With r2SCAN meta-GGA, we obtain for Ba2SrBiO6 in R-3 a local magnetic moment on O of 0.16 μ_B.